First-principles data

Crystal  Symmetry  Theory  Average DOS within approximately ±0.4 eV of the Fermi level [states/eV per atom]
Pd<sub>5</sub>AuSn<sub>3</sub>  No. 193  HSE12  0.231